First-principles data

HSE06 hybrid DFT run on NbAu (space group P4/mmm) finished: conventional cell volume = 34.52 Å³, number of atoms in the cell = 2
r2SCAN meta-GGA run on Mg₅S₄Se (space group R3m) finished: conventional cell volume (hexagonal axes) = 701.3 Å³, number of formula units Z = 3, volume per atom = 23.38 Å³
r2SCAN meta-GGA run on RhZn (space group Pm-3m) finished: conventional cell volume (2 atoms) = 26.60 Å³
optPBE-vdW run on CaAuAs (space group P-6m2) finished: conventional cell volume (Z = 1) = 70.46 Å³